## BaSr2(PO4)2 (R3m)
DFT-HSE06 results
calculated band-gap energy: 7.28 eV